Simulation summary

Within MACE-MPA-0 (machine-learned potential), molybdenum mononitride (space group No. 186) is found to have a conventional cell volume (4 atoms) of 48.07 Å³ and a volume per atom of 12.02 Å³.
Within MACE-MPA-0 (machine-learned potential), AsNa₄PZn (space group No. 160) is found to have a conventional cell volume (hexagonal axes, Z = 3) of 545.5 Å³.
Within PET-MAD-S 1.6 (machine-learned potential), CdPbSTe (space group No. 8) is found to have a conventional cell volume (Z = 4) of 434.9 Å³.
Within SevenNet-0 (machine-learned potential), cobalt monosilicide (space group No. 59) is found to have a conventional cell volume of 46.86 Å³ and a number of atoms in the cell of 4.
Within r2SCAN meta-GGA, Au₃Nb₁₃ (space group No. 38) is found to have a conventional cell volume of 571.5 Å³ and a number of atoms in the cell of 32.
Within PET-OMat-S (machine-learned potential), Co₄NiRh (space group No. 156) is found to have a conventional cell volume (6 atoms) of 69.35 Å³.
AlNb (space group No. 65) was studied in DFT (PBEsol), where its conventional cell volume equals 65.63 Å³, its number of formula units Z equals 2 and its volume per atom equals 16.41 Å³.
ordered AlTe₀.₂₅Se₀.₂₅S₀.₅ (space group No. 156) was studied in PBE+D3(BJ) (remark: doubtful), where its conventional cell volume equals 194.4 Å³ and its number of atoms in the cell equals 8.
Within DFT (PBEsol), CoZn₂ (space group No. 12) (remark: doubtful: it relaxed to a cell whose proportions differ from the given one's by over 8%) is found to have a conventional cell volume (6 atoms) of 72.67 Å³.
Within HSE06 hybrid DFT, cubic LAO (space group No. 221) is found to have a conventional cell volume (5 atoms) of 53.85 Å³.
ordered Ba₀.₅Sr₁.₅AuO₂I (space group No. 8) was studied in r2SCAN meta-GGA, where its conventional cell volume equals 619.3 Å³, its number of atoms in the cell equals 24 and its volume per atom equals 25.80 Å³.
manganosite (manganese monoxide) was studied in DFT (PBEsol) (remark: not the ground state), where its conventional cell volume equals 81.72 Å³, its number of formula units Z equals 4 and its volume per atom equals 10.21 Å³.
Within r2SCAN meta-GGA, Au₄PtY₅ (space group No. 123) is found to have a conventional cell volume of 226.5 Å³ and a number of formula units Z of 1.
Within r²SCAN+rVV10, BaO₈Tl₄V₂ (space group No. 36) is found to have a conventional cell volume of 1151 Å³ and a number of formula units Z of 4.
Within DFT (PBEsol), GeSn2Se2Te (space group Fmm2) is found to have a conventional cell volume of 629.2 Å³ and a number of formula units Z of 4.
GaINiO₆ (space group No. 163) was studied in r2SCAN meta-GGA, where its conventional cell volume equals 191.5 Å³, its number of atoms in the cell equals 18 and its volume per atom equals 10.64 Å³.
ReS₈TaW₂ (space group No. 63) was studied in HSE06+D3, where its conventional cell volume equals 812.2 Å³ and its number of formula units Z equals 4.
Cu₂HgO₄ (space group No. 88) was studied in r2SCAN meta-GGA, where its conventional cell volume (28 atoms) equals 310.2 Å³ and its volume per atom equals 11.08 Å³.
Within r2SCAN meta-GGA, MgSn2F6 (space group C2/c) is found to have a conventional cell volume of 728.3 Å³, a number of formula units Z of 4 and a volume per atom of 20.23 Å³.
AlNiRhY₂ (space group No. 44) was studied in DFT (PBEsol), where its conventional cell volume equals 188.9 Å³ and its number of formula units Z equals 2.
Within DFT (PBE), ordered InAs₀.₅P₀.₅ (space group No. 8) is found to have a conventional cell volume (16 atoms) of 444.7 Å³ and a volume per atom of 27.79 Å³.
AlTa₈ (space group No. 139) was studied in HSE06 hybrid DFT, where its conventional cell volume (18 atoms) equals 322.0 Å³.
Within HSE06+D3, CH₄N₂O (space group No. 62) is found to have a conventional cell volume of 261.0 Å³, a number of atoms in the cell of 32 and a volume per atom of 8.158 Å³.
Within SevenNet-0 (machine-learned potential), O₈SnSr₄Ti (space group No. 12) is found to have a conventional cell volume of 411.0 Å³ and a number of formula units Z of 2.
Within r²SCAN+rVV10, SSe₂Y (space group No. 63) is found to have a conventional cell volume of 350.1 Å³ and a number of formula units Z of 4.
ordered Hf₀.₂₅Zr₀.₅Ti₀.₂₅Si₂ (space group No. 38) was studied in DFT (PBEsol), where its conventional cell volume equals 375.4 Å³ and its number of atoms in the cell equals 24.
RuSi₃Yb (space group No. 107) was studied in r2SCAN meta-GGA, where its conventional cell volume (Z = 2) equals 167.5 Å³.
Within GFN1-xTB (tight binding), Se₆Ti₂Zr (space group No. 148) (remark: doubtful: it relaxed to a cell whose proportions differ from the given one's by over 8%) is found to have a conventional cell volume (hexagonal axes) of 556.0 Å³, a number of atoms in the cell of 27 and a volume per atom of 20.59 Å³.
Within MACE-MPA-0 (machine-learned potential), Se₄TaTi (space group No. 65) is found to have a conventional cell volume (12 atoms) of 284.9 Å³.
elpasolite CLLC was studied in BLYP, where its conventional cell volume equals 1357 Å³ and its number of atoms in the cell equals 40.
Within HSE12s, TaNb2W4Ti (space group R-3m) is found to have a conventional cell volume (hexagonal axes) of 395.2 Å³, a number of formula units Z of 3 and a volume per atom of 16.47 Å³.
Mg2ZnO3 (space group P3m1) was studied in rigid-ion Morse (force field), where its conventional cell volume equals 143.0 Å³ and its number of formula units Z equals 2.